N3ScW (space group P21/m), tungsten interstitial (W_i) by r2SCAN with HSE06 band edges (remark: further charges may be stable) → full width at half maximum of the emission band at 300 K for hole capture at charge +3 0.46 eV
Ni2Te2Y5 (space group Cmcm) by r2SCAN+rVV10 → ħω_p 1.68 eV, rms band velocity at the Fermi level 1.90 ×10⁵ m/s, interconnect figure of merit ρλ 35.9 ×10⁻¹⁶ Ω m², smallest principal plasma frequency 1.35 eV, largest principal plasma frequency 2.11 eV, ρλ product along the best axis 23.8 ×10⁻¹⁶ Ω m²
SbTe (space group P-3m1) by r2SCAN+rVV10 (remark: only rough, in a semimetal) → intermediate principal plasma energy normalized to the largest 1
La2Pd17 (space group R-3m) by r²SCAN → average volume per atom 17.1 A^3/atom
P63/mmc Ti(0001) on Fm-3m LaH2(111) by r2SCAN+rVV10 → work of interfacial separation 2.33 J/m², shortest distance across the interface 1.99 angstrom, work function difference (film minus the substrate) 2.10 eV
CuIn3Pt2Y3 (space group P-62m) by r²SCAN → hyperbolic bandwidth 0.00 eV, mean imaginary part of the interband dielectric function from 800 to 2500 nm 26
CrHf3Se8 (space group R-3m), calculated at 600 K by r2SCAN+rVV10 → median group velocity of heat-carrying phonons along the direction of highest thermal conductivity 1.9 km s⁻¹, κ-weighted median phonon lifetime for transport along the most conductive direction 14 ps
cuspidine-type Ga2Gd4O9, calculated at 300 K by r²SCAN → median mean free path of heat carriers 54 nm, median group speed of heat-conducting phonon modes 2.6 km s⁻¹, median phonon lifetime (heat-carrying modes) 20 ps
Al4Ni3Pt2 (space group C2/m) by r²SCAN → unscreened Drude plasma frequency ħω_p 5.50 eV, smallest principal Drude plasma energy ħω_p 4.73 eV, first (lowest) plasmon energy 19.55 eV, −Re(ε)/Im(ε) at a wavelength of 633 nm 0.34, solar energy absorption of an opaque layer 39 %, daylight transmittance of a 10 nm film 35 %
zinc-blende Si0.5Ge0.5 (space group F-43m), defect pair of a substitutional carbon impurity at the silicon site and a substitutional tin impurity at the germanium site (C_Si–Sn_Ge), compositionally ordered alloy by r²SCAN (remark: C_Si–Sn_Ge(0) can rearrange into a lower defect) → relative energy of the most stable configuration found at 4.6 Å separation (q = 0, closest pair set to zero) 0.40 eV
As2Ni4Tm (space group P42/mnm) by r²SCAN → unscreened Drude plasma frequency ħω_p 2.98 eV, smallest principal Drude plasma energy ħω_p 2.57 eV, first (lowest) plasmon energy 19.01 eV, −Re(ε)/Im(ε) at a wavelength of 633 nm 0.15, solar energy absorption of an opaque layer 43 %, daylight transmittance of a 10 nm film 34 %
Cu2MgSe4Ti (space group I-42m) by r²SCAN → mean Cu Bader volume 15.3 Å³, mean Mg Bader volume 6.9 Å³, mean Ti Bader volume 11.6 Å³, mean Se Bader volume 33.4 Å³
C4H4O2 (space group P21), at 1.5 GPa by DD-r2SCANH → theoretical E_g 6.87 eV
AcAsS3 (space group Pna21) by r2SCAN+rVV10 → E_above_hull 0.0 meV per atom, E_coh 4.63 eV/atom, calculated density 5.37 g/cc, energy of formation including the spin-orbit interaction -1.396 eV/atom
O6PbRhTe (space group P-31c) by r²SCAN → bulk modulus B 95 GPa
As4Ga2SiZn (space group I-42m) by r²SCAN → highest lattice vibrational frequency 399 cm⁻¹, highest LO phonon frequency at Γ 392 cm⁻¹, average phonon frequency ⟨ω⟩ 198 cm⁻¹, Debye temperature from the mean lattice vibrational frequency 381 K, largest gap in the vibrational density of states (VDOS) 96 cm⁻¹, zero-point energy correction 36.9 meV per atom
AgCsTe (space group P-6m2) by r2SCAN+rVV10 → effective mass of electrons 0.13 m_e
Sr2InRhO6 (space group Fm-3m) by r²SCAN → Bader partial charge averaged over Sr sites 1.65 e, Bader partial charge averaged over In sites 2.04 e, Bader partial charge averaged over Rh sites 1.87 e, Bader partial charge averaged over O sites -1.20 e
Zr3TiZn8 (space group P3m1) by r²SCAN → maximum ρλ over the transport axes 20.1 ×10⁻¹⁶ Ω m², spin polarisation of the current -8 %
GeRu (space group Pm-3m) by PBEsol+DMFT → maximum dynamically screened moment of a d shell in the paramagnetic state 0.000 μB, maximum equal-time d-shell moment 1.442 μB, ratio of the quasiparticle effective mass to the band mass 1.090
GeIrSi3V3 (space group R3) by r²SCAN → lowest zone-centre optic mode frequency (negative when imaginary) 125.0 cm⁻¹
TiCoNiSn (space group F-43m) by r²SCAN → DOS(E_F) (with SOC) 0.50 per eV per atom
B2CaLi4O6 (space group Pnnm), lithium-on-calcium antisite (Li_Ca), at the defect's most favorable μ limit by r2SCAN with HSE06 band edges (remark: further charges may be stable) → formation energy (charge 0, Fermi level at VBM) 1.46 eV, formation energy (charge -1, Fermi level at VBM) 3.32 eV
BaSrGa2Al2 (space group P4mm) by GGA-PBEsol → elastic tensor component C44 26.10 GPa, polarization-averaged intraband plasma energy 2.519 eV, ω_p (basal plane) 2.947 eV, c-axis Drude plasma frequency 1.290 eV, orientation-averaged ρλ product 46.89 10⁻¹⁶ Ω m², in-plane ρλ product 35.80 10⁻¹⁶ Ω m²
ScAu2Zn2Ga2 (space group R-3m) by r²SCAN → Sc 3d PDOS at E_F (states/eV/Sc atom) 0.64, Au 5d PDOS at E_F (states/eV/Au atom) 0.082, Zn 3d PDOS at E_F (states/eV/Zn atom) 0.005, Ga 4s PDOS at E_F (states/eV/Ga atom) 0.047, Ga 4p PDOS at E_F (states/eV/Ga atom) 0.23
Al4FeSc (space group Pmma) by r²SCAN → largest spin magnetic moment in an atom-centered sphere 1.23 μB
Sr5P8 (space group C2/m), at 600 K by r2SCAN+rVV10 → κ_ph ∥ a 1.5 W m⁻¹ K⁻¹, b-axis lattice thermal conductivity 1.5 W m⁻¹ K⁻¹, lattice part of the thermal conductivity along c 1.6 W m⁻¹ K⁻¹
double perovskite Ba2LuO6Sb, (111)-oriented surface, terminated by a half-occupied layer of Lu, with BaO3 beneath by r²SCAN → filled surface-state position with respect to the VB maximum 0.30 eV, onset of empty surface states below the bulk CB edge 2.46 eV, azimuthally averaged tensile surface stress -0.2 N/m
Pb3Se2Te2Zn (space group Amm2) by r2SCAN+rVV10 → average volume per atom 30.6 A^3/atom
CrBe2 (space group P63/mmc), at 300 K by r²SCAN → size of cubic forces relative to harmonic forces in per cent for classical thermal motion 11, 4ph percentage of the scattering rate of heat-carrying modes 2, percentage contribution of tunneling to thermal conductivity 0.00
F6Rb4Ru (space group R-3c) by r²SCAN → total magnetic moment per atom 0.00 Bohr magnetons per atom
Au5F21Ho2 (space group P-1) by r²SCAN (remark: 4f levels left out) → E_above_hull 0.0 meV per atom, calculated density 6.88 g/cc, energy of formation including the spin-orbit interaction -2.149 eV/atom